- orthorhombic Rb2HgSe2 (Ibam): r2SCAN+rVV10 energy above the ground-state hull 8 meV per atom, cohesive energy of the solid 2.56 eV atom⁻¹, crystal density 5.05 g/cm³, formation enthalpy with spin-orbit coupling -1.001 eV atom⁻¹
- Sn3Si (P-1): r2SCAN crystal density 5.10 g/cm³, E_compound − E_competing phases 61 meV per atom, cohesive energy of the solid 3.55 eV atom⁻¹, DOS(EF) 0.03 per eV per atom
- rhombohedral MgFeTi(PO4)3 (R3c): r2SCAN+U E(VB) − E(VB−1) in the spin channel of the valence-band maximum 0.01 eV
- orthorhombic K4AuI3 (Cmmm): r2SCAN+rVV10 hole effective mass along the c axis 1.8 m0, mh* along b 7.4 m0, a-axis hole mass mh,a 12 m0